Computed values

Compound, Space group, System, Functional, Remark, Result
Ga2PtNa, Cmcm, -, r2SCAN+rVV10, -, bulk modulus 65 GPa
Pd2GeO6, C2/m, -, r2SCAN+rVV10, -, "rms displacement at 298 K (O, a) 0.082 Å; rms displacement at 298 K (O, b) 0.068 Å; rms displacement at 298 K (O, c) 0.087 Å"
Ru3ZrSc2, P-3m1, -, r²SCAN, "metallic, and in good metals electrons carry most of the heat", bulk over shear modulus 2.27; longitudinal sound speed 5.74 km/s; transverse sound speed 3.03 km/s; mean sound speed 3.38 km/s; Debye temperature 395 K; minimum lattice thermal conductivity 1.0 W/(m K)
RePdN2, P6_3/mmc, (10-13) slab, r²SCAN, -, surface energy 2.56 J/m²
Ni2Mg3, P4_2/mnm, -, r²SCAN, -, energy of formation -0.06 eV per atom
PtRu, P-3m1, in the RuNi lattice, r2SCAN+rVV10, -, calculated band gap 0.00 eV
grossite CaAl4O7 (110) deposited on monoclinic ZrO2 (110), -, -, r2SCAN+rVV10 with HSE06 band edges, -, valence offset (film less substrate) -0.10 eV; conduction offset (film less substrate) 0.58 eV
Ga3ZnIr4Sr2, P-4m2, -, r²SCAN, -, quadrupole coupling size (Zn) 0.857 MHz; highest NQR line (Zn) 0.257 MHz
Gd4Al4O11, Pm, -, r²SCAN, -, volume 10.8 Å³ per atom
In9Ni2K, P6/mmm, -, r²SCAN, -, mean Bader charge (K) 0.77 e; mean Bader charge (Ni) -0.57 e; mean Bader charge (In) 0.04 e
Ga5P3Se3, Pmm2, -, r2SCAN+SOC, "The undoped crystal's own electrons and holes change the coefficient by 10 μV/K or more up to 10¹⁸ per cm³ at 900 K, and the second set's often at heavier doping and lower temperature too. Those values hang on the gap, and on giving electrons and holes the same relaxation time. r2SCAN usually makes a gap too narrow. HSE06 gives these bands a gap of 1.58 eV", "undoped conductivity over relaxation time (a, 600 K) 0.00029 ×10¹⁸ per Ω m s; undoped conductivity over relaxation time (a, 900 K) 0.017 ×10¹⁸ per Ω m s; undoped conductivity over relaxation time (b, 600 K) 8e-05 ×10¹⁸ per Ω m s; undoped conductivity over relaxation time (b, 900 K) 0.0047 ×10¹⁸ per Ω m s; undoped conductivity over relaxation time (c, 600 K) 0.00013 ×10¹⁸ per Ω m s; undoped conductivity over relaxation time (c, 900 K) 0.0070 ×10¹⁸ per Ω m s"
GaBi3Se6, Cmc2_1, -, r2SCAN+rVV10, -, shear modulus 16.8 GPa; Young's modulus 45.4 GPa; Poisson ratio 0.35; density 7.01 g/cm³; hydrostatic bulk modulus 50.4 GPa; universal anisotropy index 0.31